{"formula": "ScPoBr", "sg": "Pmmn", "case": "sheet, 1 layer", "xc": "HSE06+D3", "E_vac − E_VBM [eV]": 5.02}
{"formula": "lithium lanthanum antimonide Li3LaSb2", "sg": "P-3m1", "case": "with the lattice vectors of Li3LaBi2", "xc": "PBEsol", "remark": "without LO-TO splitting", "top zone-centre optical mode [cm-1]": 349}
{"formula": "Ti5MnRu4", "sg": "P4/mmm", "xc": "r2SCAN", "Ti–Mn nearest-neighbor distance [Å]": 2.62, "Ti–Ru nearest-neighbor distance [Å]": 2.64}
{"formula": "scandium hafnium carbide ScHf2C3", "sg": "P-3m1", "case": "(10-13) surface plane", "xc": "r2SCAN", "work function [eV]": 3.78}
{"formula": "cesium lithium thorium oxide CsLiThO3", "sg": "Cmcm", "xc": "r2SCAN", "E_hull [meV per atom]": 10, "cohesive energy (E_coh) [eV atom⁻¹]": 5.67, "density [g/cc]": 6.24, "SOC-corrected formation energy [eV atom⁻¹]": -2.883}
{"formula": "terbium nickel germanide TbNi5Ge3", "sg": "Pnma", "xc": "r2SCAN", "bare plasma frequency ω_pl [eV]": 2.68, "rms electron group velocity at E_F [×10⁵ m/s]": 2.94, "ρ·λ [×10⁻¹⁶ Ω m²]": 21.3, "minimum plasma frequency [eV]": 1.88, "Drude plasma energy (maximum over directions) [eV]": 3.64, "ρλ product along the best axis [×10⁻¹⁶ Ω m²]": 12.1}
{"formula": "(NH4)2SrFe(CN)6", "sg": "P21/c", "xc": "r2SCAN+rVV10", "shear modulus G [GPa]": 10.8, "elastic modulus (E) [GPa]": 29.3, "Poisson's ratio": 0.36, "density [g/cc]": 1.89, "bulk modulus B [GPa]": 34.9, "universal elastic anisotropy (A_U)": 0.84}
{"formula": "CrCl2F4", "sg": "C2/m", "xc": "r2SCAN+rVV10", "orbital-resolved DOS at E_F for Cr 3d (eV⁻¹ per Cr atom)": 1.76, "orbital-resolved DOS at E_F for Cl 3p (eV⁻¹ per Cl atom)": 0.28, "orbital-resolved DOS at E_F for F 2p (eV⁻¹ per F atom)": 0.21}
{"formula": "MgVAsO2F8", "sg": "Cm", "case": "with the lattice vectors of MgNbVO2F8", "xc": "rVV10", "computed smallest valence-to-conduction band gap at the same k-point [eV]": 2.046}
{"formula": "film of LaPd3 (110) (Pm-3m) on Te2O5 (001) (P21)", "xc": "r2SCAN+rVV10", "remark": "this method failed a lab check: work of separation", "ideal work of separation [J/m2]": 3.78}
{"formula": "TlHGeF6", "sg": "P1", "xc": "PBEsol", "lowest zone-centre optic mode frequency (negative when imaginary) [cm-1]": 40.69, "one-third of the trace of the high-frequency dielectric tensor": 2.279, "direction-averaged n(0)": 1.510}
{"formula": "Ti3Ge5As", "sg": "C2", "xc": "PBEsol", "cell volume per atom [Å^3/atom]": 15.4}
{"formula": "nickel zinc silicide Ni9ZnSi2", "sg": "P4/mmm", "xc": "r2SCAN", "incompressibility [GPa]": 222}
{"formula": "C15H12AgN3O3S", "sg": "P-1", "xc": "r2SCAN+rVV10", "electron density-of-states effective mass [mₑ]": 7.3, "effective conduction band density of states (300 K) [cm^-3]": 4.9e+20, "energy separation to the next conduction band [eV]": 0.00, "hole effective mass m_h* [mₑ]": 15, "effective hole mass for density of states calculations [mₑ]": 8.8, "hole effective density of states (Nv) at 300 K [cm^-3]": 6.6e+20}
{"formula": "Sc6Ru3Pd2 intermetallic", "sg": "Immm", "xc": "r2SCAN", "DOS within ~0.4 eV of E_F [states/eV per atom]": 0.486}
{"formula": "Fe4Ir", "sg": "I4/m", "case": "(101) surface, ending in Fe over Fe and Ir", "xc": "r2SCAN", "work function [eV]": 4.20}
{"formula": "yttrium tungsten chromium carbide Y2WCrC3", "sg": "Cm", "xc": "r2SCAN", "EFG V_zz (W) [×10²¹ V/m²]": -13.1, "EFG asymmetry (W)": 0.21, "EFG V_zz (Cr) [×10²¹ V/m²]": -1.47, "EFG asymmetry (Cr)": 0.45, "absolute value of eQV_zz/h at the chromium nucleus [MHz]": 5.32, "maximum chromium nuclear quadrupole resonance (NQR) frequency [MHz]": 2.75}
{"formula": "W2IrRh3Al2 intermetallic", "sg": "Cmcm", "xc": "PBEsol", "v_L (polycrystal) [km s⁻¹]": 5.919, "v_t (polycrystal) [km s⁻¹]": 3.391, "θ_D from elastic constants [K]": 467.3}
{"formula": "Na2MgC2O6", "sg": "R-3", "xc": "PBEsol", "conduction-band effective mass [mₑ]": 1.17}
{"formula": "cerium cobalt antimonide CeCoSb2", "sg": "P4/nmm", "case": "-0.8% (110) biaxial strain", "xc": "PBEsol", "lattice strain perpendicular to the (110) planes [%]": 0.419}
{"formula": "MnCoAs2", "sg": "Pmc21", "xc": "r2SCAN", "elastic tensor component C44 [GPa]": 91.4, "elastic tensor component C55 [GPa]": 84.8, "elastic tensor component C66 [GPa]": 52.6}
{"formula": "YScPdPt", "sg": "Amm2", "xc": "r2SCAN", "occupation n_5d per Pt atom": 9.0, "normalized first moment of the occupied Pt 5d projected density of states about E_F [eV]": -3.53}
{"formula": "magnesium zinc oxide Mg3ZnO4", "sg": "P-43m", "case": "lithium substituting for magnesium (Li_Mg), growth conditions giving the lowest defect formation energy", "xc": "r2SCAN with HSE06 band edges", "remark": "further charges may be stable", "ΔH_f (E_F = E_VBM + E_g/2) [eV]": 0.83}
{"formula": "scandium hafnium nickel germanide Sc2HfNi4Ge4", "sg": "Immm", "xc": "r2SCAN", "Fermi-level DOS including spin-orbit effects [per eV per atom]": 0.61}